{"formula": "monoclinic PtY4TeS2", "sg": "P2/m", "xc": "r2SCAN", "energy above hull (E_hull) [meV per atom]": 83, "cohesive energy of the solid [eV per atom]": 5.59, "DOS(EF) [per eV per atom]": 0.61, "Sommerfeld constant without mass enhancement [mJ/(mol K²)]": 11.52, "mass density [g/cm³]": 6.38, "energy of formation including the spin-orbit interaction [eV per atom]": -1.787}
{"formula": "tetragonal AuPt4Sc5", "sg": "P4/mmm", "xc": "r2SCAN", "energy above hull (E_hull) [meV per atom]": 12, "cohesive energy of the solid [eV per atom]": 5.84, "DOS(EF) [per eV per atom]": 0.58, "Sommerfeld constant without mass enhancement [mJ/(mol K²)]": 13.7, "mass density [g/cm³]": 11.07, "energy of formation including the spin-orbit interaction [eV per atom]": -1.203}